DFT results

At the PBEsol+D3(BJ) level, w-boron nitride (space group P6_3mc) (+3% axial strain in the [0001] direction) shows a low-frequency dielectric constant of 7. Experimentally, unstrained BN (phase not stated) has a static permittivity of 7.1.
At the r²SCAN level, tetragonal Al2Ir intermetallic (space group P4/mmm) shows a formation energy per atom of -0.7 eV per atom.
At the r²SCAN level, monoclinic titanium tin oxide (Ti2SnO5) (space group P2_1/c) shows a ρ of 4.74 g/cc and a cohesive energy of the solid of 6.18 eV per atom.
At the r2SCAN+rVV10 level, tetragonal Ca3Cu2O4Cl2 (space group I4/mmm) shows a largest site-resolved magnetic moment of 0.48 Bohr magnetons, a magnetisation μ0M of 0.00 T and an energetic preference for ferromagnetism over the lowest-lying alternative ordering of -61 meV per magnetic atom.
At the r²SCAN level, orthorhombic titanium niobium sulfide (TiNbS4) (space group Pmma) shows a calculated bandgap of 0.0 eV.
At the HSE level, rhombohedral ordered Rb0.5Na0.5NbO3 (space group R3m) shows a calculated bandgap of 3.8 eV.
At the r²SCAN level, trigonal cesium thallium vanadium oxide (Cs2Tl2V2O7) (space group P3m1) shows a largest principal effective mass of holes of 4.56 m₀, an energy separation between the highest and second-highest valence bands at the VBM k-point of 0.43 eV, a minimum CB to CB+1 separation ΔE_min around the CBM of 0.00 eV and a minimum splitting between the top two valence bands near the VBM of 0.02 eV.
At the r2SCAN+rVV10 level, K2NiO3 (space group Cmcm) shows a ρ of 3.54 g/cc, an energy above the convex hull of competing phases of 42 meV/atom and a cohesive energy of the solid of 3.84 eV per atom.